DFT (r2SCAN) predicts that SrMg2CrH8 (P-3m1) has an electron occupation of the 3d subshell per chromium atom of 5.5, an E_F-referenced center of mass of the occupied Cr 3d partial DOS of -2.67 eV, an electron occupation of the 1s subshell per hydrogen atom of 1.5 and an E_F-referenced center of mass of the occupied H 1s partial DOS of -4.46 eV.
r2SCAN+rVV10 gives H8N2S5 (P2_1/c) a shear modulus of elasticity of 8 GPa and a Young's modulus E of 21 GPa.
DFT (r2SCAN) predicts that B4Fe4Nd (P4_2/n) (remark: 4f moments left out) has a net spin moment of 0.00 μB/atom. In the lab, B4Fe4Nd (phase not stated) shows a saturation moment per atom of 0.189 μB (4.2 K, magnetisation in 1.8 T).
DFT (r2SCAN) gives As2ScY (R-3m) a lightness in the CIE L*a*b* color space of 69, a CIELAB a* (+ red, − green) of 0.00, a CIE b* of 1 and a CIE 1976 a,b chroma of 1.
DFT (r2SCAN) predicts that Co2CrIr (Cmcm) has a Drude plasma energy ħΩ_p of 3.90 eV, an rms Fermi velocity ⟨v_F²⟩^(1/2) of 3.47 ×10⁵ m/s, a λ × ρ_0 of 12.8 ×10⁻¹⁶ Ω m², a lowest plasma frequency ω_p of 3.53 eV, a largest principal plasma frequency of 4.38 eV and a ρ × λ (best axis) of 10.6 ×10⁻¹⁶ Ω m².
r2SCAN+U gives Cl2Co2O4Sr3 (I4/mmm) a highest spin moment in any atom-centred sphere of 2.47 Bohr magnetons.
DFT (r2SCAN) gives O6Tl2U (P321) a heat of formation of -1.80 eV per atom.
DFT (r2SCAN) gives CaGa2In6 (C2/m) a N_3d(E_F) of Ca in states/(eV·Ca atom) of 0.29, a N_5s(E_F) of In in states/(eV·In atom) of 0.099, a N_5p(E_F) of In in states/(eV·In atom) of 0.26, a N_4s(E_F) of Ga in states/(eV·Ga atom) of 0.070 and a N_4p(E_F) of Ga in states/(eV·Ga atom) of 0.30.
r2SCAN+rVV10 gives Sn2SeS3 (Cm) a specific heat at constant volume at 298 K of 0.334 J g⁻¹ K⁻¹.
r2SCAN+U gives Li2ZnCoF6 (R3) a calculated minimum direct energy gap of 4.05 eV.
DFT (r2SCAN) gives the (100) surface of RhTaO4 (I41md) (ending in O over RhTaO2) a scalar surface stress ½ Tr f (positive if tensile) of 1.0 N/m.
vdW-DF2 gives PbV2O6 (lead metavanadate) (C2/m) an average volume per atom of 16.3 Å³/atom.
r2SCAN+rVV10 predicts that ordered Sr0.5Ca0.5S (P4/nmm) has a C11 of 107 GPa, a C12 of 45.9 GPa, a C13 of 20.5 GPa, a C33 of 134 GPa, a C44 of 30.8 GPa and a C66 of 56.2 GPa.
DFT (r2SCAN) predicts that InNa3S6Sc2 (C2/m) has a heat of formation of -1.70 eV per atom.
DFT (r2SCAN) gives O12Pu3Rb5 (P-62m) an on-site magnetic moment m_Pu of 1.63 Bohr magnetons.
DFT (r2SCAN) gives TeO3 (tellurium trioxide) (Pnma) a mean Bader effective charge Q_B of Te of 3.58 e and a mean Bader effective charge Q_B of O of -1.19 e.
r2SCAN+rVV10 predicts that monolayer Sb2Te3 on Sb(01-12) has a work of adhesion W_adh for rigid separation of 0.364 J/m², a vertical distance between the monolayer and the surface of 3.46 Å, a work function Φ of the contact of 4.23 eV and a shift of the vacuum level caused by the 2D overlayer of 0.0663 eV.
r2SCAN+U+rVV10 predicts that CaCl6CrRb2 (I4/mmm) has an in-plane (ab) hole effective mass of 17 m_0 and a c-axis hole effective mass of 1.0 m_0.
r2SCAN+rVV10 with HSE06 band edges gives Pca21 PtGeSe(010) on P42/ncm AuBr(001) a band offset VBM(PtGeSe) − VBM(AuBr) of 0.434 eV and a band offset CBM(PtGeSe) − CBM(AuBr) of -1.17 eV.
DFT (r2SCAN) predicts that SrSi2 (strontium disilicide) (P-3m1) has a bulk modulus B of 60 GPa. In experiments on SrSi2 (SrSi2 type, P4332), the bulk modulus is 50.3 GPa.
r2SCAN+rVV10 predicts that the ThTe(110)/InGaZnO4(11-20) interface has a shortest interatomic distance across the interface of 1.98 Å and a potential step due to the interface dipole of -1.34 eV.
DFT (r2SCAN) gives Ba3CaIr2O9 (P-3m1) a calculated E_g (with SOC) of 0.00 eV.
DFT (r2SCAN) gives Nb2O8Te (C2/m) an energy above the hull (EAH) of 65 meV atom⁻¹, a cohesive energy of 5.55 eV per atom, a mass per unit volume of 4.70 g cm⁻³ and a ΔH_f (incl. SOC) of -2.105 eV per atom.
mTASK predicts that CsHgLiSe2 (I-4m2) has a hole effective mass (harmonic mean over directions) of 0.825 m_0.